Computed values

Mn3 Mo1 V4 [P4/mmm, #123] by r2SCAN meta-GGA => formation energy relative to the convex hull 19 meV/atom, E_coh 4.43 eV per atom, electronic DOS g(E_F) 0.40 per eV per atom, γ_bare 7.52 mJ/(mol K²), theoretical density 7.12 g/cc
Hf2 Ni4 Sc1 Si4 [Immm, #71] by r2SCAN meta-GGA => formation energy relative to the convex hull 0.0 meV/atom, E_coh 5.79 eV per atom, electronic DOS g(E_F) 0.57 per eV per atom, γ_bare 14.6 mJ/(mol K²), theoretical density 8.09 g/cc, spin-orbit-corrected formation energy per atom -0.876 eV per atom
AgGaAl4 [P21/m] by r2SCAN meta-GGA => formation energy relative to the convex hull 64 meV/atom, E_coh 3.30 eV per atom, electronic DOS g(E_F) 0.36 per eV per atom, γ_bare 5.04 mJ/(mol K²), theoretical density 4.83 g/cc
Cu2AsSe2S [Cmc21] by r2SCAN meta-GGA => formation energy relative to the convex hull 51 meV/atom, E_coh 3.29 eV per atom, electronic DOS g(E_F) 0.56 per eV per atom, γ_bare 7.92 mJ/(mol K²), theoretical density 4.92 g/cc
Nb2 Rh1 V1 [Ama2, #40] by r2SCAN meta-GGA => formation energy relative to the convex hull 44 meV/atom, E_coh 6.03 eV per atom, electronic DOS g(E_F) 0.59 per eV per atom, γ_bare 5.52 mJ/(mol K²), theoretical density 8.88 g/cc
cubic ErH3 by r2SCAN meta-GGA => formation energy relative to the convex hull 91 meV/atom, electronic DOS g(E_F) 0.06 per eV per atom, γ_bare 0.60 mJ/(mol K²), theoretical density 8.69 g/cc [measured: ErH3 (hexagonal, P-3c1): density = 7.63 g/cm³]
Co2 Rh1 [Cm, #8] by r2SCAN meta-GGA => formation energy relative to the convex hull 48 meV/atom, E_coh 4.94 eV per atom, electronic DOS g(E_F) 0.78 per eV per atom, γ_bare 5.55 mJ/(mol K²), theoretical density 10.19 g/cc
O1 Sc4 Y1 [Cmcm, #63] by r2SCAN meta-GGA => formation energy relative to the convex hull 134 meV/atom, E_coh 4.79 eV per atom, electronic DOS g(E_F) 0.89 per eV per atom, γ_bare 12.60 mJ/(mol K²), theoretical density 3.75 g/cc